Compound; Symmetry; Theory; Energy difference ΔE with respect to the I-42m ordered configuration [meV/atom]
TiCdCu₂Se₄; No. 38; PBEsol; 62.88